Simulation summary

[r²SCAN] BaIrGa3 in Pm-3m, cubic: mean Bader effective charge QB of Ba = 0.99 e, mean Bader effective charge QB of Ir = -1.41 e, mean Bader effective charge QB of Ga = 0.14 e